{"formula": "Ni2GaAl", "sg": "Fm-3m", "xc": "phonons alone in PBEsol, at 300 K", "electron MFP at 300 K [nm]": 13.0}
{"formula": "LiCu2S2", "sg": "P-4m2, no. 115", "xc": "phonons alone in PBEsol, at 300 K", "electron MFP at 300 K [nm]": 6.2}
{"formula": "NbGa2Al", "sg": "I-4m2, no. 119", "xc": "phonons alone in PBEsol, at 300 K", "electron MFP at 300 K [nm]": 34.4}
{"formula": "Ca2Pt2Cd", "sg": "Immm", "xc": "phonons alone in PBEsol, at 300 K", "electron MFP at 300 K [nm]": 14.7}
{"formula": "YSiH", "sg": "Cmcm, no. 63", "xc": "phonons alone in PBEsol, at 300 K", "electron MFP at 300 K [nm]": 19.3}
{"formula": "Ca2PdPt", "sg": "Fm-3m, no. 225", "xc": "phonons alone in PBEsol, at 300 K", "electron MFP at 300 K [nm]": 30.5}
{"formula": "Pt3CdIn2", "sg": "P6/mmm, no. 191", "xc": "phonons alone in PBEsol, at 300 K", "electron MFP at 300 K [nm]": 15.7}
{"formula": "HfAs", "sg": "P63/mmc, no. 194", "xc": "phonons alone in PBEsol, at 300 K", "electron MFP at 300 K [nm]": 4.6}